ZrMoSi (space group No. 69) by PBEsol -> cell volume 402.3 Å³, number of formula units Z 8, volume per atom 16.76 Å³
CuCrCl<sub>3</sub>Br (space group No. 1) by HSE06 (remark: not the ground state) -> cell volume 175.1 Å³, number of formula units Z 1
ordered ZnS<sub>0.5</sub>Te<sub>0.5</sub> (space group No. 160) by r2SCAN -> cell volume (hexagonal axes) 574.4 Å³, number of atoms in the cell 24
Pd<sub>6</sub>Cu<sub>3</sub>Ag<sub>2</sub> (space group No. 166) by r2SCAN -> cell volume (hexagonal axes, Z = 3) 477.5 Å³, volume per atom 14.47 Å³
B2 LaIn by r²SCAN+rVV10 -> cell volume 60.86 Å³, number of atoms in the cell 2
C<sub>13</sub>H<sub>10</sub>BrN<sub>3</sub> (space group No. 4) by r²SCAN+rVV10 -> cell volume 540.0 Å³, number of formula units Z 2, volume per atom 10.00 Å³
ZrNb<sub>2</sub>Pd<sub>3</sub>Zn<sub>6</sub> (space group No. 44) by PBEsol -> cell volume (Z = 2) 363.0 Å³
K<sub>2</sub>B<sub>2</sub>Se<sub>3</sub>O<sub>10</sub> (space group No. 62) by r2SCAN -> cell volume 1064 Å³, number of atoms in the cell 68, volume per atom 15.64 Å³
CsRbBr<sub>2</sub> (space group No. 166) by PBE+D3 -> cell volume (hexagonal axes) 577.3 Å³, number of formula units Z 3
pyrite-type palladium diselenide by PBE -> cell volume (12 atoms) 246.2 Å³, volume per atom 20.52 Å³
TaRu3Co2 (space group P-6m2) by AM05 -> cell volume 78.10 Å³, number of atoms in the cell 6
Cd<sub>3</sub>ZnTe<sub>2</sub>S<sub>2</sub> (space group No. 25) by PBEsol -> cell volume 220.6 Å³, number of atoms in the cell 8
Rb<sub>2</sub>LiIrBr<sub>6</sub> (space group No. 164) by LDA -> cell volume (Z = 1) 270.0 Å³, volume per atom 27.00 Å³
CdPb<sub>3</sub>STe<sub>3</sub> (space group No. 25) by PET-MAD-S 1.6 (machine-learned potential) -> cell volume 327.4 Å³, number of formula units Z 1, volume per atom 40.92 Å³
Ta<sub>3</sub>Ni<sub>4</sub>Ir<sub>3</sub>Pt<sub>2</sub> (space group No. 12) by r2SCAN -> cell volume (24 atoms) 332.9 Å³
chromium arsenate (CrAsO<sub>4</sub>) (space group No. 109) by PBE+U -> cell volume 239.8 Å³, number of atoms in the cell 24
tin carbide (SnC) (space group No. 194) by PBE+D3(BJ) -> cell volume (Z = 2) 89.31 Å³
CdHgZnSe3 (space group P3m1) by MACE-MPA-0 (machine-learned potential) -> cell volume (Z = 1) 169.4 Å³, volume per atom 28.23 Å³
Sc2Rh2Ge (space group I4/mmm) by r2SCAN -> cell volume 190.6 Å³, number of formula units Z 2, volume per atom 19.06 Å³
ordered Mg<sub>0.5</sub>Cd<sub>0.5</sub>F<sub>2</sub> (space group No. 13) by r2SCAN -> cell volume (12 atoms) 151.3 Å³
NiAgBi2 (space group P-3m1) by r2SCAN -> cell volume 90.33 Å³, number of formula units Z 1
WRuAl (space group No. 151) by mBEEF -> cell volume (Z = 3) 128.2 Å³
LuCo2BGe (space group I4mm) by LDA -> cell volume (Z = 2) 122.1 Å³
In<sub>2</sub>AlGaS<sub>4</sub> (space group No. 1) by PET-OMAD-S (machine-learned potential) -> cell volume 556.6 Å³, number of atoms in the cell 24